First-principles data

GaCr₂V₂S₈ in Imm2; DFT-r2SCAN; magnetisation: 0.44 T
YSiGe in P2/c, 2 + 2 superlattice; DFT-PBEsol; volume: 20 Å³/atom
Sn4(PO4)3 in R3c; DFT-r2SCAN; states at the Fermi level per eV per atom of its element (Sn 5s): 0.75; states at the Fermi level per eV per atom of its element (Sn 5p): 0.33; states at the Fermi level per eV per atom of its element (P 3p): 0.020; states at the Fermi level per eV per atom of its element (O 2p): 0.20
Ti₆Sn₂C in P3̄m1; DFT-r2SCAN; electrons per atom (filled shells, Ti 3d): 2.9; band centre from the Fermi level (filled shells, Ti 3d): -1.65 eV; electrons per atom (filled shells, Sn 5s): 1.4; band centre from the Fermi level (filled shells, Sn 5s): -8.38 eV; electrons per atom (filled shells, Sn 5p): 3.3; band centre from the Fermi level (filled shells, Sn 5p): -3.11 eV
SrCaSi in Pnma; r2SCAN+rVV10; formation energy: -0.6 eV/atom
cubic double perovskite Sr₂AlSbO₆, mobile holes (h⁺); HSE06 + spin-orbit coupling; highest power factor over relaxation time (300 K): 30 ×10¹⁰ W/(m K² s); highest power factor over relaxation time (600 K): 64 ×10¹⁰ W/(m K² s); highest power factor over relaxation time (900 K): 84 ×10¹⁰ W/(m K² s)
MgF₂(110) [P4₂/mnm]/TcP₃(100) [Pnma] interface; r2SCAN+rVV10; work of separation: 0.22 J/m²; shortest distance across: 2.44 Å; interface dipole: -0.07 eV
Sc₄NiAu₃ in P4/mmm; DFT-r2SCAN; formation energy: -0.7 eV/atom